Calculated properties

formula & symmetry & case & theory & remark & result \\
\hline
ordered Ge$_{0.5}$Si$_{3.5}$C & R3m, No. 160 & at 2 GPa & PBEsol & - & lowest optical phonon at the zone centre (negative if imaginary) 71.85 cm⁻¹ \\
AlPt$_2$Zr$_2$Sb & I$\bar{4}$2d, No. 122 & - & r2SCAN & - & volume 20.8 Å³/atom \\
La3Au4Si2 & C2/m & - & r2SCAN & - & volume 23.7 Å³/atom \\
L21 SnTiRu$_2$ & - & - & r2SCAN & - & mean Bader charge (Ru) -0.96 e; mean Bader charge (Ti) 1.48 e; mean Bader charge (Sn) 0.45 e \\
Sb$_3$AsTe$_3$ & R$\bar{3}$m, No. 166 & - & r2SCAN & - & energy of formation -0.07 eV/atom \\
cubic FeGe & - & neutral V$_\text{Ge}$ center, Ge-rich & r2SCAN & ends as Fe on Ge's site beside a vacancy of Fe & defect formation energy 0.86 eV \\
L21 InMnPd$_2$ & - & - & r2SCAN & - & nearest neighbours (Pd–In) 2.76 Å; nearest neighbours (Pd–Mn) 2.76 Å \\
ordered PbZr$_{0.6}$Ti$_{0.4}$O$_3$ & Cm, No. 8 & - & r2SCAN shifted to the HSE06 gap & - & onset of direct absorption at 1 per μm 3.95 eV; computed onset above band gap 0.09 eV; onset of direct absorption at 10 per μm 4.50 eV; direct absorption at 589 nm 0.00 per μm; efficiency of an ideal solar cell 0.5 μm thick by direct absorption 0.1 % \\
YMgIn & P63/mmc & - & r2SCAN & - & mean Bader basin volume (Y) 19.3 Å³; mean Bader basin volume (Mg) 8.8 Å³; mean Bader basin volume (In) 47.3 Å³ \\
(101) n = 2 Ruddlesden–Popper Hf$_2$Ba$_3$S$_7$ surface & - & terminated by a half layer of Ba over S & r2SCAN+rVV10 & - & tensile surface stress averaged over directions 0.6 N/m \\
SrPd2Cu3 & P6/mmm & - & r2SCAN & - & elastic constant (C11) 148 GPa; elastic constant (C12) 70.8 GPa; elastic constant (C13) 79.6 GPa; elastic constant (C33) 208 GPa; elastic constant (C44) 50.2 GPa \\
MnFeV4O12 & C2 & - & r2SCAN+U & - & elastic constant (C44) 22.1 GPa; elastic constant (C55) 29.2 GPa; elastic constant (C66) 25.3 GPa; elastic constant (C15) -3.2 GPa; elastic constant (C25) -5.9 GPa; elastic constant (C35) -1.3 GPa \\
Ga$_4$IrFeY$_2$ & Amm2, No. 38 & neutral Fe$_\text{Ga}$ center (next to 1 Fe, 1 Ga and 2 Ir), 32-atom cell, from the pure elements & MACE-MPA-0 (machine-learned potential) & not the ground state & defect formation energy 1.12 eV \\
(101) CoSc$_2$Mg$_2$ surface & I4/mmm, No. 139 & 12.3 Å film & r2SCAN & - & mean distance to the nearest neighbour 2.716 Å; distance between the film's outermost nuclei 11.95 Å; shortest distance between two atoms 2.344 Å \\
Cd5Se4Te & R3m & +0.5% biaxial strain in the (11-20) plane & PET-MAD-S 1.6 (machine-learned potential) & - & volume 30.2 Å³/atom \\
SbSe$_2$ & C2/m, No. 12 & 2D slab, 2 layers & r2SCAN+D3(BJ) & - & cleavage energy 0.42 J/m2 \\
BaAsO$_3$ & P1, No. 1 & - & r2SCAN & signs depend on the cell's orientation & piezoelectric stress coefficient (e31) -0.17 C/m²; piezoelectric stress coefficient (e32) -0.29 C/m²; piezoelectric stress coefficient (e33) -0.32 C/m²; piezoelectric stress coefficient (e34) -0.12 C/m²; piezoelectric stress coefficient (e35) -0.04 C/m²; piezoelectric stress coefficient (e36) 0.29 C/m² \\
Y6P5F & C2/m & - & r2SCAN & - & states at the Fermi level 0.27 per eV per atom \\
CoNi2Rh & Pmm2 & - & r2SCAN+SOC & - & orbital moments (spins along c, Co) 0.082 μB; orbital moments (spins along b, Co) 0.082 μB \\
NaSmP2S6 & P21/c & - & rVV10 & - & lattice constant a 11.641 Å; lattice constant b 7.342 Å; lattice constant c 11.137 Å; cell angle β 111.10 degrees \\
MoNb$_4$Ti$_4$ & I4/mmm, No. 139 & - & r2SCAN & - & states at the Fermi level per eV per atom of its element (Ti 3d) 1.44; states at the Fermi level per eV per atom of its element (Nb 4d) 1.14; states at the Fermi level per eV per atom of its element (Mo 4d) 0.71 \\
InK$_3$F$_4$ & Pmn2$_1$, No. 31 & - & r2SCAN & - & nearest neighbours (In–F) 2.17 Å; nearest neighbours (K–F) 2.59 Å \\
Ga$_2$Ir$_4$FeMg & P4/mmm, No. 123 & - & r2SCAN & - & permittivity at 633 nm (ε1) 7.9; permittivity at 633 nm (ε2) 21 \\
MnRb$_4$F$_6$ & R$\bar{3}$c, No. 167 & - & r2SCAN+U & - & electron density of states mass 0.32 m_e; effective density of conduction states at 300 K 4.6e+18 per cm³; distance to the next conduction band of its spin 1.56 eV; distance to the conduction bottom of the other spin 0.17 eV; hole density of states mass 23 m_e; effective density of valence states at 300 K 2.7e+21 per cm³ \\
Zn$_7$CaO$_8$ & P3m1, No. 156 & - & r2SCAN & - & rms displacement at 298 K (Ca, c) 0.142 Å; rms displacement at 298 K (Ca, perpendicular to c) 0.093 Å; rms displacement at 298 K (Zn, c) 0.094 Å; rms displacement at 298 K (Zn, perpendicular to c) 0.089 Å; rms displacement at 298 K (O, c) 0.099 Å; rms displacement at 298 K (O, perpendicular to c) 0.089 Å \\
VAgLi$_2$Cl$_6$ & R3, No. 146 & - & r2SCAN+U & - & Curie temperature 2.3 K; mean field temperature 3.3 K; Curie Weiss temperature 3.3 K; magnon bandwidth 2.2 meV; spin wave stiffness 4.4 meV Å²; exchange stiffness 0.02 pJ/m \\
Al$_3$AsSb$_2$ & P3m1, No. 156 & - & PBEsol+D3(BJ)+SOC & - & computed band gap 0.16 eV \\
ordered K$_{1.2}$Li$_{0.8}$BaMgH$_6$ & R$\bar{3}$m, No. 166 & - & an estimate of Ce³⁺'s light (r2SCAN+U ΔSCF and a learned potential's force constants, scaled to measurement) & - & estimated energy of Ce³⁺'s 5d-4f emission 1.71 eV \\
ZrGe$_2$(010)/Hf$_5$Si$_3$(10$\bar{1}$0) & - & - & r2SCAN+rVV10 & - & work of separation 4.11 J/m²; shortest distance across 2.77 Å; contact potential 1.49 eV \\
TiSi on Si(110), with segregated W & - & - & r2SCAN & - & interface energy 1.26 J/m² \\
SnPd$_2$Ca$_6$ & Immm, No. 71 & - & r2SCAN & - & electrons outside the atoms per formula unit 0.85 \\
Al$_3$CuRh$_2$W$_2$ & P4mm, No. 99 & - & PBEsol & - & lowest optical phonon at the zone centre (negative if imaginary) 108.5 cm⁻¹; resistivity from phonons at 300 K (in the basal plane) 40.21 μΩ cm; resistivity from phonons at 300 K (along c) 104.6 μΩ cm; electron-phonon coupling constant λ 0.365; electrons' mean free path at 300 K 3.953 nm \\